Calculated properties

Compound; Symmetry; Theory; Result
RbLaOsO4; P4/nmm, #129; r2SCAN; cell volume (Z = 2) 215.2 Å³
Ba2AgGa; R3m, #160; SevenNet-l3i5 (machine-learned potential); conventional cell volume (hexagonal axes, Z = 3) 545.8 Å³
Ag3CuTa12O32; P222, #16; HSE06; cell volume V (Z = 1) 529.4 Å³
Ag4Ru4O13; F-43m, #216; r2SCAN; "volume of the conventional unit cell 1033 Å³; number of formula units Z 4"
TiO; Pm-3m, #221; r2SCAN; "volume of the conventional unit cell 66.84 Å³; number of formula units Z 3"
BaAgAl3; I4mm, #107; PET-OMAD-S (machine-learned potential); cell volume (Z = 2) 227.2 Å³
scheelite-type CaMoO4; -; PBEsol; unit cell volume (Z = 4) 306.9 Å³
Au3SbS3; R3c, #161; r²SCAN+rVV10; "unit-cell volume (hexagonal axes, 42 atoms) 923.2 Å³; volume per atom 21.98 Å³"
GeSn3O8; P-4m2, #115; PBEsol; "cell volume 155.6 Å³; number of formula units Z 1; volume per atom 12.97 Å³"
RbLiPbCl6; P312, #149; PET-MAD-S 1.6 (machine-learned potential); "cell volume V 281.3 Å³; number of formula units Z 1"
YGa5N6; P3m1, #156; LDA; "conventional cell volume 143.8 Å³; number of formula units Z 1; volume per atom 11.98 Å³"
HeTi4Al4; I4/mmm, #139; r2SCAN; "cell volume V (18 atoms) 270.9 Å³; volume per atom 15.05 Å³"
Nb8Fe; I4/mmm, #139; MACE-MPA-0 (machine-learned potential); "unit cell volume 312.7 Å³; number of formula units Z 2"
kyanite (Al2SiO5); P-1, #2; r²SCAN0; conventional cell volume (Z = 4) 288.0 Å³
Sn2Ge5Si; Ama2, #40; PBEsol; "cell volume 806.9 Å³; number of formula units Z 4"
Li2PbSSe2; Cmc2_1, #36; PET-OMAD-S (machine-learned potential); "cell volume V 596.7 Å³; number of atoms in the cell 24"
SnCo3Ge2; P6/mmm, #191; r2SCAN; "volume of the unit cell 85.83 Å³; number of atoms in the cell 6"
W2S5; Amm2; r²SCAN+rVV10; "cell volume 1697 Å³; number of atoms in the cell 84"
SrNi2Ga3; P6/mmm; BLYP; volume of the unit cell (Z = 1) 109.3 Å³
CaMnSb2; P4/nmm, #129; SevenNet-l3i5 (machine-learned potential); "volume of the conventional unit cell 201.7 Å³; number of atoms in the cell 8; volume per atom 25.22 Å³"
CoPd2Ni5; C2/m, #12; PBEsol; "conventional cell volume 187.0 Å³; number of formula units Z 2"
Al4Ni3Ag; P-4m2, #115; PBEsol; "cell volume 105.4 Å³; number of formula units Z 1"
Ta3SbO9; P21/m; HSE06; cell volume V (26 atoms) 361.1 Å³
TaNbS4; P2/m, #10; optB86b-vdW; "cell volume 115.0 Å³; number of formula units Z 1; volume per atom 19.16 Å³"